Compound, Space group, Functional, Result
orthorhombic thallium silver manganese chloride Tl₂AgMnCl₅, No. 36, r2SCAN+U+rVV10, magnon bandwidth 1.6 meV; fastest magnon speed 0.26 km/s; slowest magnon speed 0.16 km/s
cubic Y₄Bi₃ intermetallic, No. 220, DFT (r2SCAN), magnon bandwidth 970 meV
tetragonal Sr₄LaZn₅ intermetallic, No. 123, DFT (r2SCAN), magnon bandwidth 229 meV